Calculations on RbBa3SbO6 (R-3c, No. 167) with DFT (r2SCAN) yield an occupation n_5p per Sb atom of 1.1, an occupied Sb 5p band center relative to the valence band maximum of -3.42 eV, an occupation n_2p per O atom of 5.3 and an occupied O 2p band center relative to the valence band maximum of -1.22 eV.

With r2SCAN+rVV10, we obtain for C11H10BrNO2 (P21, No. 4) an occupation n_2p per C atom of 2.7, an occupied C 2p band center relative to the valence band maximum of -4.52 eV, an occupation n_1s per H atom of 0.7, an occupied H 1s band center relative to the valence band maximum of -4.97 eV, an occupation n_2p per O atom of 4.6 and an occupied O 2p band center relative to the valence band maximum of -2.94 eV.

Calculations on CaNiIrGe2 (I-4m2, No. 119) with DFT (r2SCAN) yield an occupation n_4p per Ge atom of 3.2 and a barycentre of the filled part of the Ge 4p band referenced to the Fermi energy of -3.88 eV.

With r2SCAN+rVV10, we obtain for C15H9F9Sn (P-1, No. 2) an occupation n_5s per Sn atom of 1.0, an occupied Sn 5s band center relative to the valence band maximum of -6.24 eV, an occupation n_5p per Sn atom of 1.8, an occupied Sn 5p band center relative to the valence band maximum of -2.37 eV, an occupation n_2p per C atom of 2.6 and an occupied C 2p band center relative to the valence band maximum of -4.70 eV.

With r2SCAN+rVV10, we obtain for monohydrocalcite (CaCO3·H2O) an occupation n_1s per H atom of 0.4, an occupied H 1s band center relative to the valence band maximum of -7.17 eV, an occupation n_2p per C atom of 1.4, an occupied C 2p band center relative to the valence band maximum of -5.53 eV, an occupation n_2p per O atom of 4.9 and an occupied O 2p band center relative to the valence band maximum of -3.10 eV.

Calculations on VMn2Pd9 (P4/mmm) with DFT (r2SCAN) yield an occupation n_3d per V atom of 3.6, a barycentre of the filled part of the V 3d band referenced to the Fermi energy of -2.01 eV, an occupation n_3d per Mn atom of 5.4, a barycentre of the filled part of the Mn 3d band referenced to the Fermi energy of -2.96 eV, an occupation n_4d per Pd atom of 9.3 and a barycentre of the filled part of the Pd 4d band referenced to the Fermi energy of -2.85 eV.

Calculations on Ba2MnTiS6 (R-3m, No. 166) with DFT (r2SCAN) yield an occupation n_5p per Ba atom of 6.0, an occupied Ba 5p band center relative to the valence band maximum of -12.73 eV, an occupation n_3d per Mn atom of 5.3, an occupied Mn 3d band center relative to the valence band maximum of -3.75 eV, an occupation n_3d per Ti atom of 2.7 and an occupation n_3p per S atom of 4.9.

With r2SCAN+U+rVV10, we obtain for Rb2NiBr4Cl2 (I4/mmm, No. 139) an occupation n_4p per Rb atom of 6.0, a barycentre of the filled part of the Rb 4p band referenced to the Fermi energy of -9.17 eV, an occupation n_3d per Ni atom of 8.3, a barycentre of the filled part of the Ni 3d band referenced to the Fermi energy of -3.57 eV, an occupation n_4p per Br atom of 5.4 and a barycentre of the filled part of the Br 4p band referenced to the Fermi energy of -1.71 eV.

Calculations on NaSr3NbO6 (R-3c, No. 167) with DFT (r2SCAN) yield an occupation n_4d per Nb atom of 2.6, an occupied Nb 4d band center relative to the valence band maximum of -3.05 eV, an occupation n_2p per O atom of 5.2 and an occupied O 2p band center relative to the valence band maximum of -1.44 eV.

With DFT (r2SCAN), we obtain for Ti8Rh7Al15 (Imm2, No. 44) an occupation n_3d per Ti atom of 2.9, a barycentre of the filled part of the Ti 3d band referenced to the Fermi energy of -1.67 eV, an occupation n_4d per Rh atom of 8.4, a barycentre of the filled part of the Rh 4d band referenced to the Fermi energy of -3.29 eV, an occupation n_3p per Al atom of 2.2 and a barycentre of the filled part of the Al 3p band referenced to the Fermi energy of -3.40 eV.

Calculations on V2RhAu (P4/mmm, No. 123) with DFT (r2SCAN) yield an occupation n_3d per V atom of 3.9, a barycentre of the filled part of the V 3d band referenced to the Fermi energy of -1.61 eV, an occupation n_4d per Rh atom of 8.3, a barycentre of the filled part of the Rh 4d band referenced to the Fermi energy of -2.89 eV, an occupation n_5d per Au atom of 9.5 and a barycentre of the filled part of the Au 5d band referenced to the Fermi energy of -5.75 eV.

With DFT (r2SCAN), we obtain for Ti2FeP (P21/m, No. 11) an occupation n_3d per Ti atom of 3.0, a barycentre of the filled part of the Ti 3d band referenced to the Fermi energy of -1.81 eV, an occupation n_3d per Fe atom of 6.9, a barycentre of the filled part of the Fe 3d band referenced to the Fermi energy of -2.21 eV, an occupation n_3p per P atom of 3.9 and a barycentre of the filled part of the P 3p band referenced to the Fermi energy of -4.52 eV.

With r2SCAN+U, we obtain for NaLi2Ni(CO3)(PO4) (P21, No. 4) an occupation n_3d per Ni atom of 8.2, an occupied Ni 3d band center relative to the valence band maximum of -2.29 eV, an occupation n_2p per C atom of 1.4, an occupied C 2p band center relative to the valence band maximum of -6.08 eV, an occupation n_3p per P atom of 1.1 and an occupied P 3p band center relative to the valence band maximum of -5.33 eV.

With DFT (r2SCAN), we obtain for LaMn2GeC (Cmcm) an occupation n_5d per La atom of 2.2, an occupation n_4f per La atom of 0.2, a barycentre of the filled part of the La 4f band referenced to the Fermi energy of -1.66 eV, an occupation n_3d per Mn atom of 5.6, a barycentre of the filled part of the Mn 3d band referenced to the Fermi energy of -2.68 eV and an occupation n_4s per Ge atom of 1.5.

With DFT (r2SCAN), we obtain for CaRh2Sn2 (P4/nmm) an occupation n_4d per Rh atom of 8.6, a barycentre of the filled part of the Rh 4d band referenced to the Fermi energy of -2.46 eV, an occupation n_5s per Sn atom of 1.4, a barycentre of the filled part of the Sn 5s band referenced to the Fermi energy of -7.93 eV, an occupation n_5p per Sn atom of 2.8 and a barycentre of the filled part of the Sn 5p band referenced to the Fermi energy of -3.22 eV.

Calculations on HgInGaSe4 (I-4, No. 82) with r2SCAN+rVV10 yield an occupation n_5d per Hg atom of 10, an occupied Hg 5d band center relative to the valence band maximum of -6.35 eV, an occupation n_5s per In atom of 1.0, an occupied In 5s band center relative to the valence band maximum of -5.84 eV, an occupation n_5p per In atom of 1.6 and an occupation n_4s per Ga atom of 1.0.

With DFT (r2SCAN), we obtain for La3GaGe (Pmmn, No. 59) an occupation n_5d per La atom of 2.1, a barycentre of the filled part of the La 5d band referenced to the Fermi energy of -1.37 eV, an occupation n_4f per La atom of 0.1, a barycentre of the filled part of the La 4f band referenced to the Fermi energy of -1.00 eV, an occupation n_4s per Ga atom of 1.2 and a barycentre of the filled part of the Ga 4s band referenced to the Fermi energy of -5.68 eV.

With DFT (r2SCAN), we obtain for Cs2Cu2CrS4 (P42/mcm, No. 132) an occupation n_5p per Cs atom of 6.0, an occupied Cs 5p band center relative to the valence band maximum of -9.28 eV, an occupation n_3d per Cu atom of 9.7, an occupied Cu 3d band center relative to the valence band maximum of -2.33 eV, an occupation n_3d per Cr atom of 4.9 and an occupied Cr 3d band center relative to the valence band maximum of -2.95 eV.

Calculations on La2Fe4Sb5 (Cm, No. 8) with DFT (r2SCAN) yield an occupation n_5s per Sb atom of 1.6, a barycentre of the filled part of the Sb 5s band referenced to the Fermi energy of -9.68 eV, an occupation n_5p per Sb atom of 3.6 and a barycentre of the filled part of the Sb 5p band referenced to the Fermi energy of -3.09 eV.

With DFT (r2SCAN), we obtain for La2PdZn4Ge3 (P-4m2) an occupation n_5d per La atom of 2.4, a barycentre of the filled part of the La 5d band referenced to the Fermi energy of -2.69 eV, an occupation n_4f per La atom of 0.2, a barycentre of the filled part of the La 4f band referenced to the Fermi energy of -1.89 eV, an occupation n_4d per Pd atom of 9.4 and a barycentre of the filled part of the Pd 4d band referenced to the Fermi energy of -3.00 eV.

With r2SCAN+U, we obtain for MoP4O12 (P-1, No. 2) an occupation n_4d per Mo atom of 3.6, an occupied Mo 4d band center relative to the valence band maximum of -3.89 eV, an occupation n_3p per P atom of 1.1, an occupied P 3p band center relative to the valence band maximum of -6.63 eV, an occupation n_2p per O atom of 4.9 and an occupied O 2p band center relative to the valence band maximum of -4.01 eV.

Calculations on Cs2AgGaCl6 (Fm-3m, No. 225) with r2SCAN+rVV10 yield an occupation n_5p per Cs atom of 6.0, an occupied Cs 5p band center relative to the valence band maximum of -6.47 eV, an occupation n_4d per Ag atom of 9.9, an occupied Ag 4d band center relative to the valence band maximum of -1.88 eV, an occupation n_4s per Ga atom of 0.9 and an occupied Ga 4s band center relative to the valence band maximum of -7.74 eV.

With DFT (r2SCAN), we obtain for SrPtCuGe2 (I-4m2, No. 119) an occupation n_4p per Ge atom of 3.2 and a barycentre of the filled part of the Ge 4p band referenced to the Fermi energy of -3.26 eV.

With r2SCAN+rVV10, we obtain for K2ZnS2 (Ibam, No. 72) an occupation n_3p per K atom of 6.0, an occupied K 3p band center relative to the valence band maximum of -13.07 eV, an occupation n_3d per Zn atom of 10, an occupied Zn 3d band center relative to the valence band maximum of -5.67 eV, an occupation n_3p per S atom of 5.3 and an occupied S 3p band center relative to the valence band maximum of -1.26 eV.